Simulation summary

Crystal  Symmetry  Theory  Hyperbolic window width [eV]  Mean imaginary dielectric constant ε₂ due to interband transitions at wavelengths of 800 to 2500 nm
Mg2Pd3Al2  R-3m  DFT (r2SCAN)  0.00  34